crystal & space group & theory & result \\
\hline
BaMgAsBr & P4/nmm & vdW-DF & volume of the conventional unit cell (Z = 2) 251.5 Å³; volume per atom 31.43 Å³ \\
Nb5B3 & Pmc21 & r²SCAN & volume of the conventional unit cell 835.8 Å³; number of atoms in the cell 64 \\
lithium permanganate & Cmcm, orthorhombic & r²SCAN & volume of the conventional unit cell 285.1 Å³; number of formula units Z 4 \\
F$_6$Fr$_2$LiSc & Fm-3m, cubic & r²SCAN & volume of the conventional unit cell (40 atoms) 685.6 Å³ \\